{"formula": "Pt2GaSe5F", "sg": "Pmmn", "xc": "r2SCAN+rVV10", "unit-cell volume [Å³]": 387.4, "number of formula units Z": 2}
{"formula": "AgPbF6", "sg": "P-1", "xc": "hybrid DFT (HSE06)", "unit-cell volume (8 atoms) [Å³]": 151.5}